Simulation summary

calcium carbodiimide (R-3m)
functional: PET-OMAD-S (machine-learned potential)
unit-cell volume (hexagonal axes, 12 atoms): 171.2 Å³